Calculated properties

1. Ba2Ir4In13 [Cmc21]: r2SCAN meta-GGA modulus of rigidity (G) 38.7 GPa, Young's modulus 99.6 GPa, transverse contraction ratio 0.29, crystal density 9.30 g/cm³, inverse volume compressibility 77.3 GPa, Ranganathan–Ostoja-Starzewski anisotropy index 0.09
2. AgVO(AsO4) [C2/c]: r2SCAN+U modulus of rigidity (G) 49.8 GPa, Young's modulus 131 GPa, transverse contraction ratio 0.31, crystal density 5.45 g/cm³, inverse volume compressibility 114 GPa, Ranganathan–Ostoja-Starzewski anisotropy index 1.5